Compound & Space group & Method & E$_{form}$ [eV/atom] \\
\hline
Cr$_6$PdGa & #200 & RPA@r²SCAN & 0.02 \\